Computed values

Calculations on Sc$_{2}$Ca$_{2}$O$_{5}$ [C2/m, #12] with r2SCAN meta-GGA yield a ⟨d$_{NN}$⟩ (Ca site, 7-fold coordination) of 2.443 Å.